Calculated properties

Q: What does r2SCAN meta-GGA give for GaSr2SbO6 (P21/c, no. 14)?
A: The conduction-band effective mass along b is 0.29 m₀, the electron effective mass m_e* at 6° from the (001) normal is 0.33 m₀ and the m_e* at 6° from a is 0.34 m₀.

Task: estimate the r2SCAN+U result for CoAsO4 (I41md).
Answer: in-plane (ab) electron effective mass 0.68 m₀ and m_e* along c 1.0 m₀

Q: What does r2SCAN+rVV10 give for C6H4N2S2 (P21/c, no. 14)?
A: The conduction-band effective mass along b is 1.7 m₀, the conduction-band effective mass 3° off the bc-plane normal is 7.0 m₀ and the m_e* at 3° from c is 11 m₀.

Q: What does r2SCAN meta-GGA give for Pb2BiTaO6 (R-3)?
A: The in-plane (ab) electron effective mass is 1.1 m₀ and the m_e* along c is 0.42 m₀.

Q: What does r2SCAN meta-GGA give for Cr2ZnO7 (P21, no. 4)?
A: The conduction-band effective mass 12° off the bc-plane normal is 6.7 m₀, the conduction-band effective mass along b is 7.8 m₀ and the m_e* at 12° from c is 26 m₀.

Q: What does r2SCAN meta-GGA give for AcBa2TlF8 (I-4m2, no. 119)?
A: The in-plane (ab) electron effective mass is 1.0 m₀ and the m_e* along c is 20 m₀.

Q: What does r2SCAN+rVV10 give for C6H6CuN5 (Pmmn)?
A: The conduction-band effective mass along b is 1.6 m₀, the electron effective mass along a is 2.4 m₀ and the m_e* along c is 12 m₀.

Task: estimate the r2SCAN meta-GGA result for Pd2ZnKF8 (P-1, no. 2).
Answer: m_e* at 4° from c 2.6 m₀, conduction-band effective mass 19° off the bc-plane normal 9.2 m₀ and effective mass of electrons at an angle of 21° to the crystallographic b axis 10 m₀